r2SCAN+U gives VPO<sub>4</sub>·2H<sub>2</sub>O (P2<sub>1</sub>/c) a saturation magnetization of 0.21 T.